Computed values

At the r2SCAN+rVV10 level, fcc Au(100) deposited on orthorhombic KO(010) shows a minimum interfacial distance of 3.05 Å and a dipole potential step across the interface of 2.63 eV.
At the r2SCAN+rVV10 level, tetragonal Pb<sub>2</sub>ZrTiO<sub>6</sub>(100) [perovskite (110)] deposited on cubic InP(110), coincidence cell 2 shows a minimum interfacial distance of 2.13 Å.